DFT results

According to MACE-MPA-0 (machine-learned potential), ordered Mg$_{0.25}$Cd$_{0.25}$Zn$_{0.5}$Se$_{0.5}$S$_{0.5}$ (C2) (ε$_{biax}$ = -1.5% in the (001) plane) has a lowest optical phonon at the zone centre (negative if imaginary) of 62.58 cm⁻¹. At the r²SCAN level, Ta$_{3}$Si (Cmcm) shows a shear modulus of 104 GPa and a Young's modulus of 268 GPa. At the r2SCAN+rVV10 level, Rb$_{4}$Tl$_{3}$AgBr$_{8}$ (R$\bar{3}$m) shows an energy above hull of 53 meV/atom, a cohesive energy of 2.94 eV/atom, a density of 4.89 g/cm³ and a formation energy with spin-orbit coupling of -1.323 eV/atom. At the GGA-PBEsol level, a (110) slab of K$_{2}$Li$_{2}$SnTe$_{4}$ (Fmm2) (t$_{film}$ = 17.3 Å) shows a calculated smallest direct gap of 1.180 eV. According to r2SCAN+D3(BJ)-ATM, BeSe$_{2}$ (Pa$\bar{3}$) has a lowest optical phonon at the zone centre (negative if imaginary) of 122.1 cm⁻¹ and a birefringence (extraordinary less ordinary index) of 0.000. According to r2SCAN+U, Ta3W(PO4)6 (R3) has a bulk over shear modulus of 1.55, a longitudinal sound speed of 5.18 km/s, a transverse sound speed of 3.05 km/s, a mean sound speed of 3.38 km/s, a Debye temperature of 415 K and a minimum lattice thermal conductivity of 1.1 W/(m K). At the r2SCAN+rVV10 shifted to the HSE06 gap level, NaBaPuCl6 (P-31c) shows a refractive index at long wavelengths of 1.62, an electronic permittivity of 2.63, a refractive index at 589 nm of 1.64, a birefringence at long wavelengths of 0.013, a birefringence at 589 nm of 0.014 and a Abbe number of 54. At the r2SCAN with HSE06 band edges level, interstitial Cu in Sb2O3 (Pccn) shows an emission width at 300 K (hole capture at charge -1) of 0.48 eV.